Computed values

When YbSiN2 [P2_1/c] is calculated with r²SCAN, the net moment m per formula unit is 0.00 μ_B.